Crystal & Symmetry & Functional & Remark & Total magnetic moment [μB/formula unit] \\
\hline
L12 Pt$_3$Ni & - & HISS & doubtful; other calculations of this phase find no net moment & 2.85 \\
MoGa$_6$Al$_7$Sb$_6$As$_7$P & R3, No. 146 & r2SCAN+rVV10 & the magnetic order is undecided & 3.00 \\
NbVOCl$_5$ & Cc, No. 9 & DFT (PBE) & - & 3.00 \\
CuF$_2$ & Pa-3, No. 205 & hybrid DFT (HSE06) & another spin order may be lower & 1.00 \\
MgMn2C & R3m & HISS & another spin order may be lower & 7.95 \\
RbFeSiO$_4$ & P6$_3$, No. 173 & r2SCAN+U & - & 0.00 \\
Zn2SeS & R3m & DFT (r2SCAN) & - & 0.00 \\
CaHfO$_3$ & R-3, No. 148 & DFT (LDA) & - & 0.00 \\